Simulation summary

1. Ca2O8Ti3 (C2/m, No. 12): r2SCAN energy above hull 9 meV/atom, cohesive energy 6.56 eV/atom, density 3.66 g/cm³
2. Ag2BiCl6Rb (R3, No. 146): r2SCAN+rVV10 energy above hull 37 meV/atom, cohesive energy 2.98 eV/atom, density 4.31 g/cm³, formation energy with spin-orbit coupling -1.174 eV/atom
3. Cu2NdO7Sr2Tl (Pmm2, No. 25): r2SCAN (remark: 4f levels left out) energy above hull 0.0 meV/atom, density 7.10 g/cm³, net moment without 4f moments 0.00 μB per formula unit, formation energy with spin-orbit coupling -2.062 eV/atom
4. C10H13NO3 (P-1): r2SCAN+rVV10 energy above hull 163 meV/atom, cohesive energy 4.77 eV/atom, density 1.40 g/cm³
5. BaFeO6Pu (P-31c, No. 163): r2SCAN+U energy above hull 80 meV/atom, density 6.16 g/cm³, formation energy with spin-orbit coupling -2.549 eV/atom
6. Fe7(AsO4)6 (P-1): r2SCAN+U energy above hull 0.0 meV/atom, density 4.48 g/cm³
7. Br6CsHgU (P-31c, No. 163): r2SCAN+U energy above hull 132 meV/atom, density 4.42 g/cm³
8. GdYAg2O4 (P-3m1): r2SCAN energy above hull 4 meV/atom, cohesive energy 5.58 eV/atom, density 6.48 g/cm³